DFT results

compound & symmetry & theory & result \\
\hline
monoclinic STe$_{5}$Zn$_{6}$ & No. 8 & PET-MAD-S 1.6+D3(BJ) (machine-learned potential) & unit cell volume 632.0 Å³; number of atoms in the cell 24 \\
trigonal Ba$_{3}$Fe$_{3}$NbO$_{14}$Si$_{2}$ & No. 150 & HSE & unit cell volume 334.0 Å³; number of atoms in the cell 23; volume per atom 14.52 Å³ \\